First-principles data

compound  space group  theory  result
monoclinic KBiHf<sub>2</sub>O<sub>6</sub>  No. 12  MACE-MPA-0 (machine-learned potential)  unit cell volume 372.1 Å³; number of formula units Z 2
orthorhombic Cs<sub>2</sub>AuCl<sub>4</sub>  No. 65  HSE06  volume of the conventional unit cell (28 atoms) 1028 Å³; volume per atom 36.73 Å³
tetragonal C<sub>2</sub>HgN<sub>2</sub>  No. 122  r2SCAN+D3(BJ)  conventional cell volume 794.6 Å³; number of formula units Z 8
3R-MoS2  R3m  LDA  cell volume (hexagonal axes, 9 atoms) 151.5 Å³
rhombohedral CeOsP<sub>2</sub>  No. 166  r²SCAN  volume of the unit cell (hexagonal axes) 210.2 Å³; number of formula units Z 3
triclinic CaZr<sub>27</sub>Ti<sub>26</sub>C<sub>54</sub>  No. 2  r²SCAN  unit cell volume 1265 Å³; number of formula units Z 1
HfSnTe2 (hafnium tin telluride)  P4mm  optB88-vdW  cell volume V (4 atoms) 107.8 Å³
TlNbO4  C2/c  r²SCAN  unit cell volume (24 atoms) 298.6 Å³
triclinic InHSe  No. 2  rVV10  unit cell volume 149.5 Å³; number of formula units Z 2
triclinic As<sub>2</sub>O<sub>2</sub>Se  No. 1  r2SCAN+rVV10  cell volume V 602.1 Å³; number of atoms in the cell 30
Pb2HgSe2Te  P-3m1  rSCAN  cell volume V (6 atoms) 174.0 Å³
rhombohedral SrCa<sub>6</sub>  No. 148  r²SCAN  cell volume V (hexagonal axes) 945.3 Å³; number of atoms in the cell 21; volume per atom 45.02 Å³
rhombohedral Ba<sub>3</sub>La<sub>4</sub>O<sub>9</sub>  No. 155  r²SCAN  volume of the unit cell (hexagonal axes, Z = 3) 949.2 Å³
α-PbO  No. 129  PBE+D3(BJ)  unit cell volume (4 atoms) 80.99 Å³; volume per atom 20.25 Å³
tetragonal LiAcZrO<sub>4</sub>  No. 129  GGA-PBEsol  conventional cell volume 197.4 Å³; number of atoms in the cell 14
trigonal Ag<sub>2</sub>Mg<sub>7</sub>Cd<sub>4</sub>I<sub>18</sub>Br<sub>6</sub>  No. 149  r2SCAN+rVV10  volume of the conventional unit cell (Z = 1) 1190 Å³; volume per atom 32.15 Å³
triclinic KLaVS<sub>4</sub>  No. 2  r2SCAN+rVV10  volume of the conventional unit cell (Z = 2) 363.6 Å³; volume per atom 25.97 Å³
cubic BaLaGa<sub>2</sub>O<sub>6</sub>  No. 225  SevenNet-l3i5 (machine-learned potential)  unit cell volume (40 atoms) 503.7 Å³
cubic Sr<sub>2</sub>NbInO<sub>6</sub>  No. 225  GGA-PBE  unit-cell volume (Z = 4) 561.5 Å³
orthorhombic Sr<sub>3</sub>GeO  No. 62  PET-OMat-S+D3(BJ) (machine-learned potential)  volume of the unit cell (20 atoms) 509.4 Å³
orthorhombic La<sub>2</sub>Ni<sub>3</sub>Pd<sub>2</sub>Au<sub>2</sub>  No. 42  MACE-MPA-0 (machine-learned potential)  volume of the unit cell 654.8 Å³; number of atoms in the cell 36; volume per atom 18.19 Å³
rhombohedral InGa<sub>2</sub>AlO<sub>6</sub>  No. 146  r²SCAN  cell volume V (hexagonal axes) 303.8 Å³; number of formula units Z 3
tetragonal LaSc<sub>2</sub>Zn  No. 99  GGA-PBEsol  unit cell volume 96.02 Å³; number of atoms in the cell 4; volume per atom 24.01 Å³
W2SSeTe2  P3m1  rev-vdW-DF2  volume of the conventional unit cell 133.3 Å³; number of atoms in the cell 6; volume per atom 22.22 Å³
orthorhombic AlTiNbO<sub>6</sub>  No. 65  r²SCAN  cell volume 372.2 Å³; number of atoms in the cell 36
triclinic BaHf<sub>15</sub>O<sub>31</sub>  No. 1  PBE0  unit-cell volume (Z = 1) 566.8 Å³; volume per atom 12.06 Å³
W2MoCo3  Pmm2  HSE06  unit cell volume (Z = 1) 76.90 Å³
orthorhombic BaAg<sub>2</sub>SiTe<sub>4</sub>  No. 23  r²SCAN  cell volume V (Z = 2) 521.8 Å³; volume per atom 32.61 Å³
MnFe2PdNi8  P4mm  GGA-PBE  unit cell volume (Z = 1) 139.5 Å³
Tl2RhF5  C2/c  r²SCAN  volume of the unit cell 545.3 Å³; number of atoms in the cell 32
trigonal NaSnNiF<sub>6</sub>  No. 150  PBE+U  unit cell volume (27 atoms) 367.5 Å³; volume per atom 13.61 Å³
monoclinic LaFeIn  No. 12  r²SCAN  cell volume 289.3 Å³; number of formula units Z 4